r2SCAN+U run on Mn3Sr5O8 [No. 22] finished: calculated E_gap = 2.45 eV
the Bethe-Salpeter equation (on r2SCAN's bands) run on nitronium nitrate (dinitrogen pentoxide), gap: G0W0 finished: BSE binding energy of the lowest singlet exciton = 1.638 eV, energy offset ΔE of the lowest optically bright exciton from the lowest singlet state = 115 meV, energy difference ΔE between the first non-dark singlet state and the lowest singlet state = 18 meV, total oscillator strength f_tot of the first bright exciton = 0.15 per nm³, lowest bright exciton oscillator strength for optimally polarised light = 0.2 per nm³, energy of the lowest singlet exciton relative to the lowest triplet = 348.1 meV